First-principles data

Fe9HfV2 (space group #166)
functional: r2SCAN + spin-orbit coupling
m_orb(Hf) for M ∥ c: -0.024 Bohr magnetons
m_orb(V) for M ∥ c: -0.049 Bohr magnetons
orbital magnetic moment of vanadium with spins along the a axis: -0.052 Bohr magnetons